Computed values

- Cs2LiScCl6 (Fm-3m): optPBE-vdW (remark: doubtful) electron effective mass m* 3.02 m_e
- MnNi6Ga5 (Cmmm): DFT-r2SCAN average Bader charge of Mn 0.69 e, average Bader charge of Ni -0.37 e, average Bader charge of Ga 0.31 e
- Sr3Sn2O7 (Cmcm), Ca_Sr center (8-fold site), 1 in 6: DFT-r2SCAN substitution energy 0.08 eV
- BeAg2IBr3 (Cm): PET-OMAD-S (machine-learned potential) formation energy per atom -0.65 eV/atom